We ran optB88-vdW on BaAgP [P6_3/mmc] and found that its unit cell volume is 161.5 Å³, its number of atoms in the cell is 6 and its volume per atom is 26.92 Å³.
We ran PBEsol on Pb5SeTe4 [R-3m] and found that its unit cell volume (hexagonal axes) is 970.5 Å³, its number of atoms in the cell is 30 and its volume per atom is 32.35 Å³.
We ran revTPSS on CoTi [Pm-3m] and found that its unit cell volume (Z = 1) is 25.71 Å³.
When Ba3Rh [Immm] is calculated with r²SCAN, the unit cell volume is 387.5 Å³ and the number of formula units Z is 2.
When La2HfO4 [I4/mmm] is calculated with r²SCAN, the unit cell volume (14 atoms) is 234.1 Å³.
We ran r2SCAN+D3(BJ)-ATM on LiH4PCO3 [P21/c] and found that its unit cell volume is 388.6 Å³ and its number of atoms in the cell is 40.
We ran r2SCAN+rVV10 on Cu4SnO4 [P2/c] and found that its unit cell volume is 231.8 Å³, its number of atoms in the cell is 18 and its volume per atom is 12.88 Å³.
We ran PET-OMAD-S (machine-learned potential) on Mg2SSe [P3m1] and found that its unit cell volume is 97.09 Å³ and its number of formula units Z is 1.
When UOS (uranium oxysulfide) [P4/nmm] is calculated with r²SCAN, the unit cell volume (6 atoms) is 100.0 Å³.
We ran SG4 on Ag2HgSiSe4 [I-42m] and found that its unit cell volume is 402.0 Å³ and its number of atoms in the cell is 16.
We ran PBEsol on Co4OsN4 [P-43m] and found that its unit cell volume is 88.72 Å³, its number of atoms in the cell is 9 and its volume per atom is 9.858 Å³.
We ran PET-OMat-S (machine-learned potential) on HfTi2Ni4Sb4 [Ama2] and found that its unit cell volume (Z = 4) is 840.8 Å³.